Li₄AgH₃ (space group R3̄m) | optB86b-vdW | magnetic moment: 0.0 μB/atom
K2MgPb (space group Cmcm) | DFT (r2SCAN) | density: 3.22 g/cm³ | cohesive energy: 1.80 eV/atom